Q: What does r2SCAN meta-GGA give for CaMg2 [P63/mmc]?
A: The unit cell volume (12 atoms) is 339.1 Å³.

Task: estimate the r²SCAN+rVV10 result for Na2LiSbSe3 [P212121].
Answer: unit cell volume 713.4 Å³, number of formula units Z 4 and volume per atom 25.48 Å³

Q: What does DFT (PBE) give for NbSe3 [P2_1/m]?
A: The unit cell volume is 569.8 Å³ and the number of formula units Z is 6.

Task: estimate the r2SCAN meta-GGA result for ZrTi2Si2 [I4/mmm].
Answer: unit cell volume 167.1 Å³ and number of atoms in the cell 10

Task: estimate the r2SCAN meta-GGA result for ZrNbMo4 [P-3m1].
Answer: unit cell volume 100.8 Å³ and number of atoms in the cell 6

Task: estimate the AM05 result for Cd3ZnSe4 [Amm2].
Answer: unit cell volume 426.7 Å³, number of formula units Z 2 and volume per atom 26.67 Å³

Q: What does r2SCAN meta-GGA give for Sr2PuHfO6 [C2/m]?
A: The unit cell volume is 294.6 Å³, the number of formula units Z is 2 and the volume per atom is 14.73 Å³.

Task: estimate the HSE06 hybrid DFT result for K2Na2PbO4 [C2/m].
Answer: unit cell volume 304.3 Å³ and number of formula units Z 2

Task: estimate the r2SCAN meta-GGA result for LiI·H2O [Amm2].
Answer: unit cell volume 187.6 Å³, number of formula units Z 2 and volume per atom 18.76 Å³

Q: What does r2SCAN meta-GGA give for RuNi2Al3 [P4/mmm]?
A: The unit cell volume (Z = 1) is 74.26 Å³.

Q: What does DFT-LDA give for Mg3Cd5C4 [P-43m]?
A: The unit cell volume (12 atoms) is 174.1 Å³ and the volume per atom is 14.51 Å³.

Q: What does SevenNet-0 (machine-learned potential) give for NiRuSi4 [P4/mmm]?
A: The unit cell volume (6 atoms) is 85.62 Å³.

Task: estimate the HSE06 hybrid DFT result for YP3N6 [Fdd2].
Answer: unit cell volume 1003 Å³ and number of atoms in the cell 80

Task: estimate the DFT (PBE) result for IrSn [C2/m].
Answer: unit cell volume 311.2 Å³ and number of atoms in the cell 16

Task: estimate the r²SCAN+rVV10 result for BiRhSe [P213].
Answer: unit cell volume 251.5 Å³ and number of atoms in the cell 12

Task: estimate the r2SCAN meta-GGA result for Y2Fe9Al8 [R-3m].
Answer: unit cell volume (hexagonal axes) 832.2 Å³, number of formula units Z 3 and volume per atom 14.60 Å³